First-principles data

PBEsol gives CaGa2SiP3N (space group Cm) a cell volume (Z = 2) of 289.4 Å³. PBEsol gives Fe6Co2PdNi (space group P4mm) a cell volume of 115.1 Å³ and a number of atoms in the cell of 10.